1. orthorhombic Ca4AgN [Cmcm]: r²SCAN+rVV10 field gradient Vzz (Ag) 3.07 ×10²¹ V/m², field gradient's asymmetry (Ag) 0.28, field gradient Vzz (N) -0.25 ×10²¹ V/m², field gradient's asymmetry (N) 0.17, quadrupole coupling size (N) 0.121 MHz, highest NQR line (N) 0.096 MHz
2. monoclinic PtICl3 [C2/m]: r²SCAN+rVV10 field gradient Vzz (I) -118 ×10²¹ V/m², field gradient's asymmetry (I) 0.09, quadrupole coupling size (I) 1968 MHz, highest NQR line (I) 589 MHz